First-principles data

Within r²SCAN, oxyapatite (Ca10O(PO4)6) (remark: has imaginary modes; without LO-TO splitting) is found to have a highest Γ-point phonon frequency of 1137 1/cm.

trigonal SrCu2Te2 (strontium copper telluride) [P-3m1] was studied in r²SCAN+rVV10 (remark: has imaginary modes; without LO-TO splitting), where its highest Γ-point phonon frequency equals 150 1/cm.